First-principles data

r2SCAN+rVV10 run on Mg2GeI6 (#162), at 300 K finished: median speed (heat carriers along the worst direction) = 1.1 km/s, median lifetime (heat carriers along the worst direction) = 26 ps